Q: What does r²SCAN+rVV10 give for orthorhombic ScSeBr in Pmmn?
A: The hole eff. mass (a direction) is 0.29 m₀, the mh* (∥ b) is 0.61 m₀ and the hole effective mass along the c axis is 33 m₀.

Q: What does r²SCAN give for tetragonal Fr2NiH4 in P4_2/mnm?
A: The basal-plane hole effective mass is 26 m₀ and the hole effective mass along the c axis is 13 m₀.

Q: What does r²SCAN+rVV10 give for InTaOBr2Cl2 in C2?
A: The hole effective mass along the c axis is 0.35 m₀, the mh* (∥ b) is 4.8 m₀ and the effective mass of holes normal to the (100) plane is 18 m₀.

Task: estimate the r²SCAN+rVV10 result for monoclinic C18H24Br4I2S8 in C2/m.
Answer: mh at 3° to the (001) plane normal 2.8 m₀, mh* (∥ b) 5.0 m₀ and hole effective mass at 3° from the a axis 17 m₀

Task: estimate the r²SCAN result for RbH3 in R3m.
Answer: basal-plane hole effective mass 13 m₀ and hole effective mass along the c axis 1.5 m₀

Task: estimate the r²SCAN+rVV10 result for Ba2TeSe in R-3m.
Answer: basal-plane hole effective mass 0.71 m₀ and hole effective mass along the c axis 0.99 m₀

Q: What does r²SCAN give for monoclinic Sr2Cu2HfS5 in C2/m?
A: The mh* (∥ b) is 0.42 m₀, the mh at 8° to [001] is 1.3 m₀ and the hole effective mass mh* at 8° from the (100) normal is 2.0 m₀.

Task: estimate the r²SCAN+rVV10 result for triclinic C16H38Br2N2O2 in P-1.
Answer: hole effective mass at 13° from [011] 4.7 m₀ and hole effective mass at 17° from [01−1] 10 m₀

Q: What does r²SCAN give for orthorhombic LiSCN (lithium rhodanide) in Pnma?
A: The mh* (∥ b) is 0.54 m₀, the hole effective mass along the c axis is 3.2 m₀ and the hole eff. mass (a direction) is 5.4 m₀.

Task: estimate the r²SCAN result for hexagonal RbClF2 in P6_3/mmc.
Answer: basal-plane hole effective mass 10 m₀ and hole effective mass along the c axis 4.8 m₀

Q: What does r²SCAN+rVV10 give for orthorhombic ScSeCl in Pmmn?
A: The hole eff. mass (a direction) is 0.29 m₀ and the mh* (∥ b) is 0.61 m₀.

Q: What does r²SCAN+rVV10 give for P11H3 in Cm?
A: The mh* (∥ b) is 0.29 m₀, the hole effective mass mh* at 9° from the (100) normal is 1.5 m₀ and the mh at 9° to [001] is 4.7 m₀.

Task: estimate the r²SCAN result for rhombohedral MoTeO6 in R-3.
Answer: basal-plane hole effective mass 4.0 m₀ and hole effective mass along the c axis 2.5 m₀

Q: What does r²SCAN+rVV10 give for gamma-glycine (aminoacetic acid)?
A: The basal-plane hole effective mass is 44 m₀ and the hole effective mass along the c axis is 2.9 m₀.

Task: estimate the r²SCAN+rVV10 result for Cs2Sc2HfS6 in C2/m.
Answer: hole eff. mass (a direction) 0.47 m₀, mh* (∥ b) 0.49 m₀ and effective mass of holes along c* 44 m₀

Q: What does r²SCAN+U give for MnSb2O6 in P-31m?
A: The basal-plane hole effective mass is 12 m₀ and the hole effective mass along the c axis is 29 m₀.

Task: estimate the r²SCAN result for double perovskite Ca2AlTaO6.
Answer: mh at 27° to the (001) plane normal 3.5 m₀, hole effective mass at 27° from the a axis 4.0 m₀ and mh* (∥ b) 4.7 m₀

Task: estimate the r²SCAN+rVV10 result for rhombohedral FrPaAs2 in R-3m.
Answer: basal-plane hole effective mass 0.98 m₀ and hole effective mass along the c axis 1.8 m₀

Task: estimate the r²SCAN result for α-Ga4GeO8.
Answer: mh at 10° to the (001) plane normal 3.4 m₀, mh* (∥ b) 4.4 m₀ and hole effective mass at 10° from the a axis 23 m₀

Task: estimate the r²SCAN+rVV10 result for triclinic Br3Cl in P-1.
Answer: hole effective mass at 9° from [1−10] 1.1 m₀, hole effective mass at 8° from [110] 3.1 m₀ and mh at 2° to the (001) plane normal 13 m₀

Q: What does r²SCAN give for orthorhombic TlCrO4 in Pnma?
A: The hole eff. mass (a direction) is 2.6 m₀, the hole effective mass along the c axis is 4.8 m₀ and the mh* (∥ b) is 15 m₀.

Task: estimate the r²SCAN+rVV10 result for triclinic Na(O2)F2 in P-1.
Answer: hole effective mass at 8° from [10−1] 0.79 m₀ and hole mass mh at 4° off the b-axis 34 m₀

Task: estimate the r²SCAN+rVV10 result for CdZnTe2 in P3m1.
Answer: basal-plane hole effective mass 0.65 m₀ and hole effective mass along the c axis 1.3 m₀

Q: What does r²SCAN give for tetragonal RbCuMnS2 in I-4m2?
A: The basal-plane hole effective mass is 1.0 m₀.

Task: estimate the r²SCAN result for trigonal SrZn2N2 in P-3m1.
Answer: basal-plane hole effective mass 0.62 m₀ and hole effective mass along the c axis 1.4 m₀

Q: What does r²SCAN give for trigonal RaMgPH in P3m1?
A: The basal-plane hole effective mass is 0.87 m₀ and the hole effective mass along the c axis is 2.9 m₀.

Task: estimate the r²SCAN result for tetragonal Ag2HfF6 in P4_2/mnm.
Answer: basal-plane hole effective mass 18 m₀ and hole effective mass along the c axis 6.9 m₀

Q: What does r²SCAN+U give for triclinic CrV2O6 in P-1?
A: The mh at 2° to [001] is 2.3 m₀ and the hole effective mass at 14° from the a axis is 5.4 m₀.

Q: What does r²SCAN+rVV10 give for KYPo2 in R-3m?
A: The basal-plane hole effective mass is 0.32 m₀ and the hole effective mass along the c axis is 1.9 m₀.

Task: estimate the r²SCAN result for tetragonal La2Be2SiO7 in P-42_1m.
Answer: basal-plane hole effective mass 2.9 m₀ and hole effective mass along the c axis 2.6 m₀

Q: What does r²SCAN+rVV10 give for Pb2US4 in Pbam?
A: The hole effective mass along the c axis is 3.2 m₀, the hole eff. mass (a direction) is 14 m₀ and the mh* (∥ b) is 23 m₀.

Q: What does r²SCAN give for Sr2HfO4 in Pbam?
A: The mh* (∥ b) is 1.7 m₀, the hole effective mass along the c axis is 2.2 m₀ and the hole eff. mass (a direction) is 6.6 m₀.